Computed values

Within r²SCAN with HSE06 band edges, Ca vacancy in CaCuP (space group P63/mmc) (in the growth that favours it most) is found to have a defect formation energy E^f for a mid-gap Fermi level of 0.17 eV.
Within r²SCAN with HSE06 band edges, a S-for-As substitution (SAs) in triclinic As4FeSi4 (space group P1, No. 1) (site 1a at 0.16 0.02 0.31, in the growth that favours it most) is found to have a defect formation energy E^f for a mid-gap Fermi level of 0.67 eV.